Formula, Space group, Theory, a [Å], Lattice parameter b [Å], Unit-cell edge length c [Å], Theoretical density [g cm⁻³], Average distance from each atom to its closest neighbor [Å]
Al2Ga2InP5, C2221, r²SCAN, 5.547, 27.76, 5.546, 3.602, 2.385